According to GW (G0W0@r²SCAN), Cd3Ga3Si2SbO14 (No. 150) has a theoretical band gap of 4.19 eV.